{"formula": "stannite Ag₂ZnSnS₄", "case": "zinc vacancy, under the most favorable growth conditions for the defect", "xc": "r2SCAN with HSE06 band edges", "remark": "further charges may be stable", "E_form at the VBM (q = +2) [eV]": 2.32, "E_form at the VBM (q = -1) [eV]": 1.86, "E_form at the VBM (q = -2) [eV]": 2.78}
{"formula": "PbFCl-type NdOCl", "case": "nitrogen-on-oxygen substitution, under the most favorable growth conditions for the defect", "xc": "r2SCAN with HSE06 band edges", "E_form at the VBM (q = +3) [eV]": -2.84, "E_form at the VBM (q = +2) [eV]": -2.12, "E_form at the VBM (q = 0) [eV]": 1.79, "E_form at the VBM (q = -1) [eV]": 4.12}
{"formula": "double perovskite Ca₃TeO₆", "case": "carbon-on-oxygen substitution, site 4e, (x, y, z) = (0.26, 0.73, 0.43), μ limit with the lowest defect E_form", "xc": "r2SCAN with HSE06 band edges", "E_form at the VBM (q = +1) [eV]": 4.29, "E_form at the VBM (q = -1) [eV]": 10.46, "E_form at the VBM (q = -2) [eV]": 14.91}
{"formula": "LiGeBO4", "sg": "I-4", "case": "Mn on Li's site, in the growth that favours it most", "xc": "r2SCAN with HSE06 band edges", "remark": "further charges may be stable", "E_form at the VBM (q = +3) [eV]": -4.72, "E_form at the VBM (q = +2) [eV]": -4.80, "E_form at the VBM (q = +1) [eV]": -3.29, "E_form at the VBM (q = 0) [eV]": 2.41, "E_form at the VBM (q = -1) [eV]": 7.02}
{"formula": "HoAsO₄", "sg": "No. 141", "case": "arsenic vacancy, under the most favorable growth conditions for the defect", "xc": "r2SCAN with HSE06 band edges", "E_form at the VBM (q = -4) [eV]": 22.83, "E_form at the VBM (q = -5) [eV]": 27.51}
{"formula": "NdEr₃S₆", "sg": "No. 11", "case": "nitrogen-on-sulfur substitution, site 2e, (x, y, z) = (0.39, 0.25, 0.56), μ limit with the lowest defect E_form", "xc": "r2SCAN with HSE06 band edges", "remark": "further charges may be stable", "E_form at the VBM (q = +1) [eV]": 2.89, "E_form at the VBM (q = 0) [eV]": 2.14, "E_form at the VBM (q = -1) [eV]": 2.35}
{"formula": "rocksalt SrTe", "sg": "No. 225", "case": "oxygen-on-tellurium substitution, under the most favorable growth conditions for the defect", "xc": "r2SCAN+rVV10 with HSE06 band edges", "E_form at the VBM (q = +2) [eV]": 2.13, "E_form at the VBM (q = 0) [eV]": 1.79}
{"formula": "Al2TeSe2", "sg": "I41md", "case": "N on Se's site, in the growth that favours it most", "xc": "r2SCAN+rVV10 with HSE06 band edges", "remark": "further charges may be stable", "E_form at the VBM (q = 0) [eV]": 2.28, "E_form at the VBM (q = -1) [eV]": 2.97}
{"formula": "Al₂Ge₂O₇", "sg": "No. 15", "case": "interstitial aluminum, under the most favorable growth conditions for the defect", "xc": "r2SCAN with HSE06 band edges", "E_form at the VBM (q = +3) [eV]": -5.63, "E_form at the VBM (q = +1) [eV]": 1.29, "E_form at the VBM (q = 0) [eV]": 6.81}
{"formula": "Ca4PdN2", "sg": "Cmcm", "case": "C on N's site, in the growth that favours it most", "xc": "r2SCAN with HSE06 band edges", "E_form at the VBM (q = +3) [eV]": 1.37, "E_form at the VBM (q = +1) [eV]": 2.02, "E_form at the VBM (q = -1) [eV]": 3.48}
{"formula": "Ga2S3", "sg": "Imm2", "case": "Ga vacancy, in the growth that favours it most", "xc": "r2SCAN with HSE06 band edges", "remark": "further charges may be stable", "E_form at the VBM (q = +1) [eV]": 1.99, "E_form at the VBM (q = -1) [eV]": 2.12, "E_form at the VBM (q = -2) [eV]": 3.84, "E_form at the VBM (q = -3) [eV]": 5.33}
{"formula": "ordered ZnGeAs₀.₅P₁.₅", "sg": "No. 5", "case": "germanium vacancy, under the most favorable growth conditions for the defect", "xc": "r2SCAN with HSE06 band edges", "E_form at the VBM (q = +2) [eV]": 1.62, "E_form at the VBM (q = 0) [eV]": 1.64, "E_form at the VBM (q = -1) [eV]": 3.26, "E_form at the VBM (q = -2) [eV]": 4.61, "E_form at the VBM (q = -3) [eV]": 6.27}
{"formula": "HgP₂", "sg": "No. 33", "case": "carbon-on-phosphorus substitution, lattice site 4a (0.01 0.73 0.15), growth environment most favourable for its incorporation", "xc": "r2SCAN with HSE06 band edges", "E_form at the VBM (q = +1) [eV]": 2.68, "E_form at the VBM (q = -1) [eV]": 3.15}
{"formula": "Tb₃WO₆(BO₃)", "sg": "No. 173", "case": "oxygen vacancy, 6c site at fractional coordinates (0.2, 0.73, 0.67), growth optimized for forming this defect", "xc": "r2SCAN with HSE06 band edges", "remark": "further charges may be stable", "E_form at the VBM (q = +2) [eV]": -5.57, "E_form at the VBM (q = +1) [eV]": -2.05, "E_form at the VBM (q = 0) [eV]": 1.72}
{"formula": "CaZn(CO3)2", "sg": "R-3", "case": "Al on Zn's site, in the growth that favours it most", "xc": "r2SCAN with HSE06 band edges", "remark": "further charges may be stable", "E_form at the VBM (q = +1) [eV]": -2.82, "E_form at the VBM (q = -1) [eV]": 7.88}